DFT results

| Crystal | Symmetry | Functional | Imaginary part of the interband dielectric function at 0.5 eV | Imaginary part of the interband dielectric function at 0.75 eV | Imaginary part of the interband dielectric function at 1 eV | Imaginary part of the interband dielectric function at 1.25 eV | Imaginary part of the interband dielectric function at 1.5 eV | Imaginary part of the interband dielectric function at 2 eV |
|---|---|---|---|---|---|---|---|---|
| Sc2PtAl3 | R-3m | DFT (r2SCAN) | 77 | 48 | 33 | 22 | 24 | 17 |
| Ca2Au3ZnGe4 | P-4m2 | DFT (r2SCAN) | 58 | 41 | 24 | 23 | 11 | 13 |